B₂K₂O₆Ti (space group R-3m, No. 166); r²SCAN; elastic constant (C11): 300 GPa; elastic constant (C12): 87.7 GPa; elastic constant (C13): 35.3 GPa; elastic constant (C33): 78.7 GPa; elastic constant (C44): 13.1 GPa; elastic constant (C14): 0.2 GPa